Simulation summary

## silicon oxide phosphate [R-3], boron substituting for silicon (BSi), 6c site at fractional coordinates (0, 0, 0.43), growth optimized for forming this defect
r²SCAN with HSE06 band edges results
remark: further charges may be stable
charge-state 0 formation energy (EF at the VB maximum): 1.68 eV
charge-state -1 formation energy (EF at the VB maximum): 3.72 eV

## lithium terbium selenide (LiTbSe2) [R-3m], terbium vacancy (VTb), at the allowed chemical potentials that minimize its formation energy
r²SCAN with HSE06 band edges results
remark: further charges may be stable
charge-state +1 formation energy (EF at the VB maximum): 1.63 eV
charge-state 0 formation energy (EF at the VB maximum): 2.68 eV
charge-state -1 formation energy (EF at the VB maximum): 3.07 eV
charge-state -2 formation energy (EF at the VB maximum): 3.77 eV
charge-state -3 formation energy (EF at the VB maximum): 4.49 eV

## breyite (monocalcium silicate) [P-1], lanthanum substituting for calcium (LaCa), most favourable growth environment for this defect, position 2i, (x, y, z) = (0.41, 0.77, 0.35)
r²SCAN with HSE06 band edges results
remark: further charges may be stable
charge-state +1 formation energy (EF at the VB maximum): -3.98 eV
charge-state -1 formation energy (EF at the VB maximum): 7.87 eV

## CuSbS3 [R-3], sulfur on the antimony site (SSb), at the allowed chemical potentials that minimize its formation energy
r²SCAN+rVV10 with HSE06 band edges results
charge-state -1 formation energy (EF at the VB maximum): 2.63 eV

## HgGa4As4Se [R3m], lanthanum substituting for mercury (LaHg), at the allowed chemical potentials that minimize its formation energy
r²SCAN+rVV10 with HSE06 band edges results
charge-state +1 formation energy (EF at the VB maximum): 1.47 eV
charge-state 0 formation energy (EF at the VB maximum): 2.45 eV
charge-state -1 formation energy (EF at the VB maximum): 3.92 eV

## chalcopyrite copper aluminum selenide, aluminum vacancy (VAl), at the allowed chemical potentials that minimize its formation energy
r²SCAN with HSE06 band edges results
remark: further charges may be stable
charge-state -2 formation energy (EF at the VB maximum): 3.10 eV
charge-state -3 formation energy (EF at the VB maximum): 4.88 eV

## C [Fd-3m], interstitial Li, in the growth that favours it most
r²SCAN with HSE06 band edges results
remark: further charges may be stable
charge-state +1 formation energy (EF at the VB maximum): 4.27 eV
charge-state 0 formation energy (EF at the VB maximum): 8.86 eV

## Na2HfSi2O7 [P-1], sodium vacancy (VNa), most favourable growth environment for this defect, position 2i, (x, y, z) = (0.24, 0.39, 0.11)
r²SCAN with HSE06 band edges results
remark: further charges may be stable
charge-state 0 formation energy (EF at the VB maximum): 1.55 eV
charge-state -1 formation energy (EF at the VB maximum): 2.94 eV

## Sr2Sc2(B2O5)(BO3)2 [P-1], magnesium substituting for scandium (MgSc), at the allowed chemical potentials that minimize its formation energy
r²SCAN with HSE06 band edges results
remark: further charges may be stable
charge-state 0 formation energy (EF at the VB maximum): 1.16 eV
charge-state -1 formation energy (EF at the VB maximum): 2.87 eV

## barium silver sulfide (BaAg2S2) [P-3m1], gadolinium substituting for silver (GdAg), at the allowed chemical potentials that minimize its formation energy
r²SCAN with HSE06 band edges results
remark: further charges may be stable
charge-state 0 formation energy (EF at the VB maximum): 3.78 eV

## LiSi2N3 [Cmc21], Si on N's site, site 4a at 0 0.23 0.57, in the growth that favours it most
r²SCAN with HSE06 band edges results
remark: further charges may be stable
charge-state +2 formation energy (EF at the VB maximum): 0.74 eV
charge-state +1 formation energy (EF at the VB maximum): 2.74 eV
charge-state 0 formation energy (EF at the VB maximum): 4.81 eV
charge-state -1 formation energy (EF at the VB maximum): 8.32 eV

## rock-salt BaSe [Fm-3m], O on Se's site, in the growth that favours it most
r²SCAN+rVV10 with HSE06 band edges results
charge-state +2 formation energy (EF at the VB maximum): 0.88 eV
charge-state +1 formation energy (EF at the VB maximum): 0.99 eV
charge-state 0 formation energy (EF at the VB maximum): 1.17 eV

## barium hexafluoroplumbate(IV) [R-3], hydrogen interstitial (H_i), at the allowed chemical potentials that minimize its formation energy
r²SCAN with HSE06 band edges results
charge-state +1 formation energy (EF at the VB maximum): -2.53 eV
charge-state 0 formation energy (EF at the VB maximum): 1.91 eV
charge-state -1 formation energy (EF at the VB maximum): 5.85 eV

## zinc-blende CdTe [F-43m], Cl on Te's site, in the growth that favours it most
r²SCAN+rVV10 with HSE06 band edges results
remark: further charges may be stable
charge-state +1 formation energy (EF at the VB maximum): -0.27 eV
charge-state 0 formation energy (EF at the VB maximum): 1.29 eV

## arsenic(II) sulfide [Pbcn], phosphorus substituting for sulfur (PS), defect on 8d at 0.12, 0.07, 0.67, under the growth conditions where it forms most easily
r²SCAN+rVV10 with HSE06 band edges results
remark: further charges may be stable
charge-state +1 formation energy (EF at the VB maximum): 1.14 eV
charge-state -1 formation energy (EF at the VB maximum): 1.36 eV

## titanium tin oxide (TiSnO4) [I4_1md], oxygen interstitial (O_i), at the allowed chemical potentials that minimize its formation energy
r²SCAN with HSE06 band edges results
remark: further charges may be stable
charge-state 0 formation energy (EF at the VB maximum): 3.20 eV
charge-state -1 formation energy (EF at the VB maximum): 5.75 eV
charge-state -2 formation energy (EF at the VB maximum): 7.81 eV

## C18H15CrNO3 [P-1], chlorine substituting for oxygen (ClO), 2i site at (0.41, 0.1, 0.03), in equilibrium with the host's decomposition products
r²SCAN+rVV10 with HSE06 band edges results
charge-state +1 formation energy (EF at the VB maximum): 2.33 eV
charge-state 0 formation energy (EF at the VB maximum): 3.84 eV
charge-state -1 formation energy (EF at the VB maximum): 7.25 eV

## MgZnTe2 [P-4m2], N on Te's site, in the growth that favours it most
r²SCAN+rVV10 with HSE06 band edges results
remark: further charges may be stable
charge-state 0 formation energy (EF at the VB maximum): 2.60 eV
charge-state -1 formation energy (EF at the VB maximum): 2.84 eV

## Dion–Jacobson layered perovskite CsBa2Ta3O10, cesium on the barium site (CsBa), at the allowed chemical potentials that minimize its formation energy
r²SCAN with HSE06 band edges results
remark: further charges may be stable
charge-state +1 formation energy (EF at the VB maximum): 2.92 eV
charge-state 0 formation energy (EF at the VB maximum): 2.31 eV
charge-state -1 formation energy (EF at the VB maximum): 3.01 eV

## barium gallium selenide (BaGa2Se4) [Cccm], potassium substituting for barium (KBa), at the allowed chemical potentials that minimize its formation energy
r²SCAN+rVV10 with HSE06 band edges results
remark: further charges may be stable
charge-state +1 formation energy (EF at the VB maximum): 1.22 eV
charge-state 0 formation energy (EF at the VB maximum): 0.97 eV
charge-state -1 formation energy (EF at the VB maximum): 1.31 eV

## PtS [P42/mmc], S vacancy, in the growth that favours it most
r²SCAN with HSE06 band edges results
remark: further charges may be stable
charge-state 0 formation energy (EF at the VB maximum): 2.75 eV

## Cd2Si2AsP3 [C2], lithium substituting for cadmium (LiCd), at the allowed chemical potentials that minimize its formation energy
r²SCAN with HSE06 band edges results
charge-state 0 formation energy (EF at the VB maximum): 1.14 eV
charge-state -1 formation energy (EF at the VB maximum): 1.17 eV

## Bi14O16(SeO4)5 [C2], lead substituting for bismuth (PbBi), 4c site (0.24, 0, 0.82), in equilibrium with the host's decomposition products
r²SCAN with HSE06 band edges results
remark: further charges may be stable
charge-state -1 formation energy (EF at the VB maximum): 2.34 eV

## CaGe4O9 [C2], Ge vacancy, site 4c at 0.22 0.29 0.32, in the growth that favours it most
r²SCAN with HSE06 band edges results
remark: further charges may be stable
charge-state +2 formation energy (EF at the VB maximum): 1.60 eV
charge-state +1 formation energy (EF at the VB maximum): 3.95 eV
charge-state 0 formation energy (EF at the VB maximum): 6.03 eV
charge-state -1 formation energy (EF at the VB maximum): 8.86 eV
charge-state -2 formation energy (EF at the VB maximum): 11.81 eV